Computed values

Ta4Nb3V (P4/mmm) was studied in r2SCAN, where its bulk modulus K equals 180 GPa.